Calculated properties

TlPO4 in Cmcm
functional: r²SCAN
shear modulus: 36.5 GPa
Young's modulus: 94.1 GPa
Poisson ratio: 0.29
density: 6.31 g/cm³
hydrostatic bulk modulus: 69.6 GPa
universal anisotropy index: 0.49

Pt6CuSb in #225
functional: GGA-PBEsol
phonon-limited resistivity at 300 K: 22.8 μΩ cm

Ba6ZrO8 in #225, p-type conduction
functional: r2SCAN with spin–orbit coupling
Seebeck coefficient at 900 K (doping 1e+18 per cm³): 829 μV/K
Seebeck coefficient at 900 K (doping 1e+19 per cm³): 631 μV/K
Seebeck coefficient at 900 K (doping 1e+20 per cm³): 433 μV/K
Seebeck coefficient at 900 K (doping 1e+21 per cm³): 239 μV/K

Y5MgTe4 (310) in #87
functional: r2SCAN+rVV10
work function: 3.18 eV

Hf2NiSi in #11
functional: r²SCAN
resistivity times mean free path along worst axis: 22.9 ×10⁻¹⁶ Ω m²

Sc9Al3N2 in P-3m1, +3% biaxial strain in the (0001) plane
functional: mBEEF
density of states within about 0.4 eV of the Fermi level: 0.812 states/eV per atom

YCu4ZnGa2 in #166
functional: r²SCAN
nearest neighbours (Cu–Zn): 2.38 Å
nearest neighbours (Cu–Ga): 2.41 Å
nearest neighbours (Y–Cu): 2.96 Å

aragonite calcium carbonate, Na(Ca)
functional: r2SCAN with HSE06 band edges
remark: further charges may be stable
zero phonon line (electron capture at charge 0): 4.67 eV
relaxation energy (electron capture at charge 0): 1.25 eV
mean phonon energy (electron capture at charge 0): 72 meV
lower bound on the Huang Rhys factor (electron capture at charge 0): 17.4
classical barrier to nonradiative capture (electron capture at charge 0): 2.35 eV
emission peak if radiative (electron capture at charge 0): 3.42 eV

Na6PdCl8 in #225
functional: r²SCAN
electrons per atom (filled shells, Pd 4d): 8.6
band centre from the valence band top (filled shells, Pd 4d): -2.25 eV
electrons per atom (filled shells, Cl 3p): 5.7
band centre from the valence band top (filled shells, Cl 3p): -2.44 eV

rhombohedral lanthanum gallate in #167, Mg(La), at the defect's most favorable μ limit
functional: r2SCAN with HSE06 band edges
remark: further charges may be stable
formation energy with Fermi level at valence band top (charge +1): 2.27 eV
formation energy with Fermi level at valence band top (charge -1): 4.02 eV

2H-tungsten disulfide, H(S), at the defect's most favorable μ limit
functional: r2SCAN+rVV10 with HSE06 band edges
formation energy with Fermi level at valence band top (charge +1): 2.04 eV
formation energy with Fermi level at valence band top (charge 0): 2.38 eV
formation energy with Fermi level at valence band top (charge -1): 3.40 eV
formation energy with Fermi level at valence band top (charge -2): 5.17 eV
formation energy with Fermi level at valence band top (charge -3): 7.53 eV

orthorhombic TiSi (110) on a cubic BaSnO3 (110) substrate
functional: r2SCAN+rVV10
shortest distance across: 1.75 Å
interface dipole: -0.21 eV

Cs2CuCl2F4 in I4/mmm
functional: r²SCAN
energy above hull: 58 meV/atom
cohesive energy: 3.24 eV/atom
density: 4.23 g/cm³

Sr4CaMn2O6S2 in #115
functional: r²SCAN
volume: 16.8 Å³/atom

Sr3Cu2TaO9 in P-3m1
functional: r²SCAN
states at Fermi level with spin-orbit coupling: 0.35 per eV per atom

lutetium pyrogermanate in #12, B(i)
functional: r²SCAN
volume that one added B atom takes up: -7.6 Å³
change of the cell's net moment with one B atom added: 1 μB